First-principles data

## Li6Si2O7 in P-421m
r²SCAN results
Cv(50 K): 18 J/(mol K)
Cv(100 K): 75 J/(mol K)
Cv(200 K): 184 J/(mol K)
Cv(298 K): 250 J/(mol K)
Cv(600 K): 332 J/(mol K)
Cv(1000 K): 357 J/(mol K)

## Ba6Sr8Ir in R-3
r²SCAN results
energy above the convex hull: 13 meV atom⁻¹
cohesive energy Ec: 2.32 eV atom⁻¹
density of states at the Fermi level: 0.99 per eV per atom
unrenormalised electronic heat capacity coefficient: 35.1 mJ/(mol K²)
mass per unit volume: 3.33 g/cm3
SOC-corrected formation energy: -0.066 eV atom⁻¹